Calculated properties

r²SCAN+rVV10 with HSE06 band edges predicts that a trigonal CaCd₂P₂ (0001)/rhombohedral ZnGeO₃ (0001) stack has a valence offset (film less substrate) of 2.67 eV and a conduction offset (film less substrate) of -0.176 eV.
HSE predicts that I-42d AgGaTe2(103) on I-42d AgInSe2(103), fit 3 (remark: not checked against measurements) has a valence offset (film less substrate) of 0.57 eV and a conduction offset (film less substrate) of 0.74 eV.
r²SCAN+rVV10 with HSE06 band edges predicts that Pm-3m K3OI(100) on Fm-3m SrO(100) has a valence offset (film less substrate) of 1.09 eV and a conduction offset (film less substrate) of -1.33 eV.
r²SCAN+rVV10 with HSE06 band edges predicts that a rhombohedral Al₄C₃ (0001)/trigonal Ge₂Sb₂Te₅ (0001) stack has a valence offset (film less substrate) of 0.02 eV and a conduction offset (film less substrate) of 1.83 eV.
r²SCAN+rVV10 with HSE06 band edges predicts that a trigonal MgBe₂N₂ (0001)/cubic GaAs (111)B stack, fit 2 has a valence offset (film less substrate) of -1.54 eV and a conduction offset (film less substrate) of 2.58 eV.
r²SCAN+rVV10 predicts that a tetragonal ZnSnAs₂ (110)/cubic CdSe (110) stack (remark: not checked against measurements) has a valence offset (film less substrate) of 0.82 eV and a conduction offset (film less substrate) of 0.18 eV.
r²SCAN+rVV10 with HSE06 band edges predicts that an orthorhombic PtF₄ (100)/monoclinic SrGa₄O₇ (100) stack, fit 2 has a valence offset (film less substrate) of -1.12 eV and a conduction offset (film less substrate) of -2.20 eV.
Experimentally, the interface of GaN with Si has a valence band offset of 1.8 eV (in size) and a conduction band offset of 0.5 eV (in size). r²SCAN+rVV10 with HSE06 band edges gives a cubic GaN (110)/cubic Si (110) stack a valence offset (film less substrate) of -1.88 eV and a conduction offset (film less substrate) of 0.00576 eV.
r²SCAN+rVV10 with HSE06 band edges gives a rhombohedral YI₃ (0001)/hexagonal LaSeF (0001) stack a valence offset (film less substrate) of -2.24 eV and a conduction offset (film less substrate) of -1.31 eV.
r²SCAN+rVV10 with HSE06 band edges predicts that a cubic ScNiBi (110)/tetragonal CuInS₂ (110) stack has a valence offset (film less substrate) of 0.945 eV and a conduction offset (film less substrate) of -0.0386 eV.
r²SCAN+rVV10 with HSE06 band edges gives P21/m ZrS3(001) on P-3m1 ZrS2(0001) a valence offset (film less substrate) of 0.06 eV and a conduction offset (film less substrate) of 0.35 eV.
r²SCAN+rVV10 with HSE06 band edges gives a cubic Ba₂MgWO₆ (110)/cubic InSb (110) stack a valence offset (film less substrate) of -3.29 eV and a conduction offset (film less substrate) of 0.91 eV.
r²SCAN+rVV10 with HSE06 band edges predicts that a cubic SiC₂N₄ (100)/cubic RuTe₂ (100) stack has a valence offset (film less substrate) of -0.45 eV and a conduction offset (film less substrate) of 4.41 eV.
r²SCAN+rVV10 with HSE06 band edges predicts that a cubic ZrO₂ (110)/cubic BN (110) stack has a valence offset (film less substrate) of -1.32 eV and a conduction offset (film less substrate) of -2.12 eV.
r²SCAN+rVV10 with HSE06 band edges predicts that an orthorhombic Cu₂HgSiS₄ (010)/cubic CsH (100) stack has a valence offset (film less substrate) of -1.03 eV and a conduction offset (film less substrate) of -2.61 eV.
r²SCAN+rVV10 with HSE06 band edges gives a cubic LiI (110)/trigonal La₂O₃ (0001) stack a valence offset (film less substrate) of 0.78 eV and a conduction offset (film less substrate) of 0.47 eV.
r²SCAN+rVV10 with HSE06 band edges gives a tetragonal InGaSb₂ (001) [zincblende (100)]/hexagonal YInO₃ (10-10) stack a valence offset (film less substrate) of 3.14 eV and a conduction offset (film less substrate) of -0.323 eV.
r²SCAN+rVV10 with HSE06 band edges predicts that a hexagonal SrP (10-10)/cubic Si (100) stack has a valence offset (film less substrate) of 0.000245 eV and a conduction offset (film less substrate) of 0.0204 eV.
r²SCAN+rVV10 with HSE06 band edges gives a cubic SrO (100)/monoclinic La₂SiO₅ (100) stack a valence offset (film less substrate) of 1.20 eV and a conduction offset (film less substrate) of -0.27 eV.
r²SCAN+rVV10 with HSE06 band edges gives an orthorhombic Li₃PO₄ (100)/orthorhombic AgCu₂PS₄ (110) stack a valence offset (film less substrate) of -1.94 eV and a conduction offset (film less substrate) of 3.53 eV.
r²SCAN+rVV10 with HSE06 band edges gives an orthorhombic Ca₂SnO₄ (010)/cubic CaF₂ (111) stack a valence offset (film less substrate) of 2.60 eV and a conduction offset (film less substrate) of -2.42 eV.
r²SCAN+rVV10 with HSE06 band edges predicts that a cubic BaS (100)/rhombohedral TlErS₂ (0001) stack (remark: 4f levels left out) has a valence offset (film less substrate) of -1.04 eV and a conduction offset (film less substrate) of 0.21 eV.
r²SCAN+rVV10 with HSE06 band edges predicts that a tetragonal LaOF (100)/monoclinic Ba₃As₁₄ (010) stack has a valence offset (film less substrate) of -2.14 eV and a conduction offset (film less substrate) of 2.50 eV.
r²SCAN+rVV10 with HSE06 band edges predicts that a cubic La₂O₃ (110)/trigonal MgBr₂ (0001) stack has a valence offset (film less substrate) of 2.69 eV and a conduction offset (film less substrate) of 2.14 eV.
r²SCAN+rVV10 with HSE06 band edges gives Fm-3m MgO(100) on Pm-3m Ca3PN(100) a valence offset (film less substrate) of -3.78 eV and a conduction offset (film less substrate) of 1.30 eV.
r²SCAN+rVV10 with HSE06 band edges predicts that a cubic ZnS (110)/cubic Rb₃AuO (110) stack, fit 4 has a valence offset (film less substrate) of -2.98 eV and a conduction offset (film less substrate) of -0.546 eV.
r²SCAN+rVV10 with HSE06 band edges predicts that F-43m ZnS(110) on R-3m CdCN2(11-20), fit 2 has a valence offset (film less substrate) of -0.108 eV and a conduction offset (film less substrate) of -0.301 eV.
r²SCAN+rVV10 predicts that a tetragonal AlGaAs₂ (100) [zincblende (110)]/cubic Ge (110) stack (remark: not checked against measurements) has a valence offset (film less substrate) of -0.90 eV and a conduction offset (film less substrate) of 0.11 eV.
r²SCAN+rVV10 gives P-4m2 AlInAs2(112) [zincblende (110)] on P-4m2 AlInP2(112) [zincblende (110)], fit 2 (remark: not checked against measurements) a valence offset (film less substrate) of 0.48 eV and a conduction offset (film less substrate) of -0.19 eV.
r²SCAN+rVV10 with HSE06 band edges predicts that a rhombohedral CaCN₂ (01-12)/monoclinic BiVO₄ (010) stack has a valence offset (film less substrate) of 1.57 eV and a conduction offset (film less substrate) of 3.28 eV.
r²SCAN+rVV10 with HSE06 band edges predicts that a cubic ZnTe (110)/cubic Li₃NbO₄ (110) stack has a valence offset (film less substrate) of 2.98 eV and a conduction offset (film less substrate) of -0.46 eV.
r²SCAN+rVV10 with HSE06 band edges predicts that a tetragonal AlGaAs₂ (112) [zincblende (110)]/rhombohedral CdCN₂ (11-20) stack has a valence offset (film less substrate) of 1.38 eV and a conduction offset (film less substrate) of -0.47 eV.